Computed values

Al₂CS [I-42d], H in an interstitial position
functional: DD-RSH-CAM
transition level above valence band (+1/-1): 2.31 eV
transition level below conduction band (+1/-1): 0.60 eV

BiRuSe [P21/c], Se vacancy
functional: HSE06
transition level above valence band (-1/-2): 0.54 eV
transition level below conduction band (-1/-2): 0.41 eV

grossite (calcium dialuminate), substitutional Li impurity at the Ca site
functional: HSE06
transition level above valence band (0/-1): 0.72 eV
transition level below conduction band (0/-1): 5.11 eV

Zn₃TeSe₂ [Cc], substitutional F impurity at the Se site, position 4a, x/a = 0.39, y/b = 0.25, z/c = 0.63
functional: r2SCAN+rVV10 with HSE06 band edges
transition level above valence band (+1/-1): 1.51 eV
transition level below conduction band (+1/-1): 0.76 eV

bismuth orthoborate (BiBO₃) [P2₁/c], substitutional C impurity at the O site, crystallographic site 4e, x/a = 0.43, y/b = 0.61, z/c = 0.33
functional: HSE06
transition level above valence band (+3/+2): 1.12 eV
transition level below conduction band (+3/+2): 3.31 eV
transition level above valence band (+2/+1): 1.79 eV
transition level below conduction band (+2/+1): 2.63 eV
transition level above valence band (+1/0): 1.96 eV
transition level below conduction band (+1/0): 2.46 eV

praseodymium oxytelluride (Pr₂O₂Te) [I4/mmm], substitutional F impurity at the Te site
functional: HSE06
remark: 4f levels left out
transition level above valence band (+1/0): 2.29 eV
transition level below conduction band (+1/0): 0.07 eV

Li₅ReO₆ [C2/m], O self-interstitial
functional: r2SCAN with HSE06 band edges
transition level above valence band (+4/+3): 0.32 eV
transition level below conduction band (+4/+3): 3.28 eV
transition level above valence band (+3/+2): 0.63 eV
transition level below conduction band (+3/+2): 2.97 eV
transition level above valence band (+2/+1): 0.82 eV
transition level below conduction band (+2/+1): 2.78 eV

AgZn2AlTe4 [I-42m], Al vacancy
functional: r2SCAN+rVV10 with HSE06 band edges
remark: further charges may be stable
transition level above valence band (0/-1): 0.47 eV
transition level below conduction band (0/-1): 1.61 eV
transition level above valence band (-2/-3): 1.39 eV
transition level below conduction band (-2/-3): 0.69 eV

Cu₂MgO₄ [I4₁/a], Mg-on-Cu antisite defect
functional: HSE06
remark: further charges may be stable
transition level above valence band (+1/-1): 1.13 eV
transition level below conduction band (+1/-1): 0.99 eV

3R β-copper(I) thiocyanate [R3m], substitutional O impurity at the N site
functional: r2SCAN with HSE06 band edges
transition level above valence band (0/-1): 1.39 eV
transition level below conduction band (0/-1): 2.03 eV

boron disulfide (BS₂) [P2₁/c], substitutional Br impurity at the S site, crystallographic site 4e, x/a = 0.24, y/b = 0.03, z/c = 0.27
functional: HSE06
transition level above valence band (+1/0): 1.20 eV
transition level below conduction band (+1/0): 2.06 eV
transition level above valence band (0/-1): 1.68 eV
transition level below conduction band (0/-1): 1.59 eV

geikielite (magnesium titanate), substitutional Nb impurity at the Ti site
functional: r2SCAN with HSE06 band edges
transition level above valence band (+1/0): 4.36 eV
transition level above valence band (0/-1): 4.83 eV

SnGeO₄ [I4₁md], Sn vacancy
functional: r2SCAN with HSE06 band edges
transition level above valence band (+1/0): 1.37 eV
transition level below conduction band (+1/0): 1.69 eV
transition level above valence band (-3/-4): 2.51 eV
transition level below conduction band (-3/-4): 0.55 eV

HZO (HfZrO₄) [Pc], Y-vacancy pair (Y_Zr–V_O), ordered arrangement of the alloy atoms
functional: PBE0
transition level above valence band (+2/+1): 0.80 eV
transition level above valence band (+1/0): 4.26 eV
transition level above valence band (0/-1): 4.79 eV
transition level above valence band (-1/-3): 5.68 eV

bixbyite indium oxide [Ia-3], C-H pair (C_O–Hᵢ)
functional: HSE06
remark: C_O–H_i(+7) may not be converged; the host may rearrange around C_O–H_i(+5); C_O–H_i(+5) may not be converged
transition level above valence band (+7/+5): 1.14 eV
transition level below conduction band (+7/+5): 1.46 eV

Ba₂BN₂F [Pnma], N-on-B antisite defect
functional: HSE06
remark: further charges may be stable
transition level above valence band (+2/0): 1.54 eV
transition level below conduction band (+2/0): 2.16 eV
transition level above valence band (0/-1): 3.18 eV
transition level below conduction band (0/-1): 0.51 eV
transition level above valence band (-1/-2): 3.49 eV
transition level below conduction band (-1/-2): 0.20 eV

anatase titanium dioxide, vacancy-H pair (V_O–Hᵢ)
functional: HSE06
remark: the atom fills the vacancy
transition level above valence band (+3/+1): 3.17 eV
transition level below conduction band (+3/+1): 0.48 eV

cadmium sulfide (CdS) [P6₃mc], H in an interstitial position
functional: r2SCAN+rVV10 with HSE06 band edges
transition level above valence band (+1/-1): 1.95 eV
transition level below conduction band (+1/-1): 0.24 eV

C13H8AgF3N2O3S2 [P-1], F vacancy, site 2i at 0.33 0.92 0.91
functional: r2SCAN+rVV10 with HSE06 band edges
transition level above valence band (0/-1): 2.93 eV
transition level below conduction band (0/-1): 0.48 eV

zinc blende ZnSe [F-43m], Cl-vacancy pair (Cl_Se–V_Se)
functional: HSE06
remark: the host may rearrange around Cl_Se–v_Se(+1)
transition level above valence band (+3/+1): 0.91 eV
transition level below conduction band (+3/+1): 1.50 eV

TbBi2O4Br [P4/mmm], N on O's site
functional: r2SCAN with HSE06 band edges
remark: 4f levels left out
transition level above valence band (+3/+2): 0.93 eV
transition level below conduction band (+3/+2): 1.34 eV
transition level above valence band (0/-1): 1.26 eV
transition level below conduction band (0/-1): 1.02 eV

stannite silver zinc tin sulfide, Ag vacancy
functional: DD-RSH-CAM
remark: further charges may be stable
transition level above valence band (+1/-1): 0.40 eV
transition level below conduction band (+1/-1): 1.38 eV

CdSnAsP [I2₁2₁2₁], substitutional In impurity at the Cd site
functional: HSE06
transition level above valence band (+1/0): 0.75 eV
transition level below conduction band (+1/0): 0.00 eV

diamond (carbon), Be-P pair (Be_C–P_C)
functional: HSE06
transition level above valence band (+1/0): 1.20 eV
transition level below conduction band (+1/0): 4.10 eV
transition level above valence band (0/-1): 1.76 eV
transition level below conduction band (0/-1): 3.54 eV